Within r²SCAN, Ti2Zn (space group #63) is found to have an energy above hull of 50 meV/atom, a cohesive energy of 3.74 eV/atom, a states at Fermi level of 0.77 per eV per atom, an unenhanced Sommerfeld coefficient of 5.46 mJ/(mol K²) and a density of 5.54 g/cm³.
BaSnP (space group P4/nmm) was studied in r2SCAN+rVV10, where its energy above hull equals 26 meV/atom, its cohesive energy equals 3.96 eV/atom, its states at Fermi level equals 0.34 per eV per atom, its unenhanced Sommerfeld coefficient equals 2.43 mJ/(mol K²), its density equals 4.94 g/cm³ and its formation energy with spin-orbit coupling equals -0.877 eV/atom.
Within r²SCAN, Ir4Sr3Zn4 (space group #217) is found to have an energy above hull of 3 meV/atom, a cohesive energy of 3.99 eV/atom, a states at Fermi level of 0.07 per eV per atom, an unenhanced Sommerfeld coefficient of 1.9 mJ/(mol K²), a density of 9.18 g/cm³ and a formation energy with spin-orbit coupling of -0.365 eV/atom.
Within r²SCAN, AsCr6Ga (space group #148) is found to have an energy above hull of 165 meV/atom, a cohesive energy of 3.30 eV/atom, a states at Fermi level of 0.21 per eV per atom, an unenhanced Sommerfeld coefficient of 3.92 mJ/(mol K²) and a density of 6.52 g/cm³.
Within r²SCAN, MnPd2Cu (space group Fm-3m) is found to have an energy above hull of 14 meV/atom, a cohesive energy of 4.18 eV/atom, a states at Fermi level of 0.20 per eV per atom, an unenhanced Sommerfeld coefficient of 1.88 mJ/(mol K²) and a density of 9.79 g/cm³.
Al16Pd3Y4 (space group #123) was studied in r²SCAN, where its energy above hull equals 23 meV/atom, its cohesive energy equals 4.35 eV/atom, its states at Fermi level equals 0.19 per eV per atom, its unenhanced Sommerfeld coefficient equals 10.1 mJ/(mol K²) and its density equals 4.35 g/cm³.
Within r²SCAN, Ce2CuIr3 (space group #166) is found to have an energy above hull of 13 meV/atom, a cohesive energy of 6.22 eV/atom, a states at Fermi level of 1.08 per eV per atom, an unenhanced Sommerfeld coefficient of 15.24 mJ/(mol K²), a density of 14.5 g/cm³ and a formation energy with spin-orbit coupling of -0.693 eV/atom.
Within r²SCAN, BaIrAl2 (space group R-3m) is found to have an energy above hull of 38 meV/atom, a cohesive energy of 4.73 eV/atom, a states at Fermi level of 0.64 per eV per atom, an unenhanced Sommerfeld coefficient of 6.00 mJ/(mol K²), a density of 6.50 g/cm³ and a formation energy with spin-orbit coupling of -0.642 eV/atom.
Sc3Zn2Al4 (space group C2/m) was studied in r²SCAN, where its energy above hull equals 12 meV/atom, its cohesive energy equals 3.76 eV/atom, its states at Fermi level equals 0.47 per eV per atom, its unenhanced Sommerfeld coefficient equals 9.90 mJ/(mol K²) and its density equals 3.86 g/cm³.
Within r²SCAN, AgCr8Cu3Se16 (space group #160) is found to have an energy above hull of 4 meV/atom, a cohesive energy of 3.65 eV/atom, a states at Fermi level of 0.34 per eV per atom, an unenhanced Sommerfeld coefficient of 22.1 mJ/(mol K²) and a density of 5.75 g/cm³.
Within r²SCAN, HfNiRhSn (space group #216) is found to have an energy above hull of 90 meV/atom, a cohesive energy of 5.54 eV/atom, a states at Fermi level of 0.61 per eV per atom, an unenhanced Sommerfeld coefficient of 5.72 mJ/(mol K²), a density of 11.85 g/cm³ and a formation energy with spin-orbit coupling of -0.614 eV/atom.
CeRh3 (space group Pm-3m) was studied in r²SCAN, where its energy above hull equals 0.0 meV/atom, its cohesive energy equals 5.73 eV/atom, its states at Fermi level equals 0.78 per eV per atom, its unenhanced Sommerfeld coefficient equals 7.36 mJ/(mol K²) and its density equals 11.37 g/cm³. Experimentally, it has a Sommerfeld coefficient of 14 mJ/(mol K²) (AuCu3 type).
kappa-phase Hf9Mo4P was studied in r²SCAN, where its energy above hull equals 0.0 meV/atom, its cohesive energy equals 6.26 eV/atom, its states at Fermi level equals 0.57 per eV per atom, its unenhanced Sommerfeld coefficient equals 18.9 mJ/(mol K²), its density equals 12.13 g/cm³ and its formation energy with spin-orbit coupling equals -0.328 eV/atom.
ZrPtAu (space group I4mm) was studied in r²SCAN, where its energy above hull equals 16 meV/atom, its cohesive energy equals 5.89 eV/atom, its states at Fermi level equals 0.35 per eV per atom, its unenhanced Sommerfeld coefficient equals 2.46 mJ/(mol K²), its density equals 14.82 g/cm³ and its formation energy with spin-orbit coupling equals -0.955 eV/atom.
Ac2LiO6Rh (space group #12) was studied in r²SCAN, where its energy above hull equals 0.0 meV/atom, its cohesive energy equals 5.66 eV/atom, its states at Fermi level equals 0.34 per eV per atom, its unenhanced Sommerfeld coefficient equals 8.1 mJ/(mol K²), its density equals 8.78 g/cm³ and its formation energy with spin-orbit coupling equals -2.546 eV/atom.
Within r²SCAN, Co2Ge2Pr (space group #139) is found to have an energy above hull of 0.0 meV/atom, a states at Fermi level of 0.56 per eV per atom, an unenhanced Sommerfeld coefficient of 6.55 mJ/(mol K²), a density of 7.94 g/cm³ and a net moment without 4f moments of 0.00 μB per formula unit.
Within r²SCAN, GePaS4 (space group #141) is found to have an energy above hull of 79 meV/atom, a cohesive energy of 4.78 eV/atom, a states at Fermi level of 0.17 per eV per atom, an unenhanced Sommerfeld coefficient of 2.40 mJ/(mol K²), a density of 4.87 g/cm³ and a formation energy with spin-orbit coupling of -1.112 eV/atom.
Within r²SCAN, Ba3Ti2O6 (space group I4/mmm) is found to have an energy above hull of 48 meV/atom, a cohesive energy of 6.05 eV/atom, a states at Fermi level of 0.29 per eV per atom, an unenhanced Sommerfeld coefficient of 7.5 mJ/(mol K²) and a density of 5.80 g/cm³.
Al8Mo2Si (space group #12) was studied in r²SCAN, where its energy above hull equals 109 meV/atom, its cohesive energy equals 4.24 eV/atom, its states at Fermi level equals 0.35 per eV per atom, its unenhanced Sommerfeld coefficient equals 9.2 mJ/(mol K²) and its density equals 4.12 g/cm³.
Mg3NbRh4 (space group #47) was studied in r²SCAN, where its energy above hull equals 34 meV/atom, its cohesive energy equals 4.75 eV/atom, its states at Fermi level equals 0.38 per eV per atom, its unenhanced Sommerfeld coefficient equals 7.12 mJ/(mol K²) and its density equals 7.91 g/cm³.
Within r²SCAN, BBa2InPd6 (space group #166) is found to have an energy above hull of 39 meV/atom, a cohesive energy of 4.29 eV/atom, a states at Fermi level of 0.41 per eV per atom, an unenhanced Sommerfeld coefficient of 9.7 mJ/(mol K²) and a density of 8.38 g/cm³.
Within r²SCAN, AuGa3Sr2 (space group #187) is found to have an energy above hull of 31 meV/atom, a cohesive energy of 3.22 eV/atom, a states at Fermi level of 0.63 per eV per atom, an unenhanced Sommerfeld coefficient of 8.94 mJ/(mol K²), a density of 6.24 g/cm³ and a formation energy with spin-orbit coupling of -0.642 eV/atom.
Within r²SCAN, Hf3Se4 (space group C2/m) is found to have an energy above hull of 76 meV/atom, a cohesive energy of 5.52 eV/atom, a states at Fermi level of 0.44 per eV per atom, an unenhanced Sommerfeld coefficient of 7.28 mJ/(mol K²), a density of 9.20 g/cm³ and a formation energy with spin-orbit coupling of -1.347 eV/atom.
Co2NiGa3 (space group P-3m1) was studied in r²SCAN, where its energy above hull equals 23 meV/atom, its cohesive energy equals 4.02 eV/atom, its states at Fermi level equals 0.26 per eV per atom, its unenhanced Sommerfeld coefficient equals 3.72 mJ/(mol K²) and its density equals 8.98 g/cm³.
MnCu5Zn6 (space group Immm) was studied in r²SCAN, where its energy above hull equals 30 meV/atom, its cohesive energy equals 2.72 eV/atom, its states at Fermi level equals 0.29 per eV per atom, its unenhanced Sommerfeld coefficient equals 8.2 mJ/(mol K²) and its density equals 8.30 g/cm³.
BaCaMg2 (space group P4/mmm) was studied in r²SCAN, where its energy above hull equals 41 meV/atom, its cohesive energy equals 1.94 eV/atom, its states at Fermi level equals 0.77 per eV per atom, its unenhanced Sommerfeld coefficient equals 7.24 mJ/(mol K²) and its density equals 2.58 g/cm³.
Within r²SCAN, NTa3Zr3 (space group #227) is found to have an energy above hull of 85 meV/atom, a cohesive energy of 7.04 eV/atom, a states at Fermi level of 0.96 per eV per atom, an unenhanced Sommerfeld coefficient of 15.82 mJ/(mol K²), a density of 10.97 g/cm³ and a formation energy with spin-orbit coupling of -0.514 eV/atom.
B2Cu5Pd5 (space group #216) was studied in r²SCAN, where its energy above hull equals 27 meV/atom, its cohesive energy equals 4.52 eV/atom, its states at Fermi level equals 0.29 per eV per atom, its unenhanced Sommerfeld coefficient equals 8.2 mJ/(mol K²) and its density equals 9.95 g/cm³.
Within r²SCAN, IrMgPdSn (space group #216) is found to have an energy above hull of 41 meV/atom, a cohesive energy of 4.53 eV/atom, a states at Fermi level of 0.46 per eV per atom, an unenhanced Sommerfeld coefficient of 4.40 mJ/(mol K²), a density of 11.31 g/cm³ and a formation energy with spin-orbit coupling of -0.463 eV/atom.
Within r²SCAN, Ni3P2Zr (space group #12) is found to have an energy above hull of 47 meV/atom, a cohesive energy of 5.32 eV/atom, a states at Fermi level of 0.48 per eV per atom, an unenhanced Sommerfeld coefficient of 6.78 mJ/(mol K²) and a density of 7.27 g/cm³.
Within r²SCAN, Ti3Pd4Al2 (space group C2/m) is found to have an energy above hull of 10 meV/atom, a cohesive energy of 4.88 eV/atom, a states at Fermi level of 0.54 per eV per atom, an unenhanced Sommerfeld coefficient of 11.34 mJ/(mol K²) and a density of 7.58 g/cm³.
Within r2SCAN+rVV10, As3Au3Ba (space group #223) is found to have an energy above hull of 133 meV/atom, a cohesive energy of 3.62 eV/atom, a states at Fermi level of 0.31 per eV per atom, an unenhanced Sommerfeld coefficient of 5.18 mJ/(mol K²), a density of 8.91 g/cm³ and a formation energy with spin-orbit coupling of -0.367 eV/atom.